Calculated properties

Q: What does PBEsol give for Fe7Pb in #139 (remark: another spin order may be lower)?
A: The net moment is 16.27 μB/formula unit.

Task: estimate the r²SCAN result for La2Pd4GaGe3 in #99.
Answer: net magnetic moment 0.00 μB/formula unit